Computed values

r²SCAN+U gives NbCe$_6$O$_{12}$ (R$\bar{3}$) a NN Nb–O separation of 2.02 Å and a NN Ce–O separation of 2.28 Å.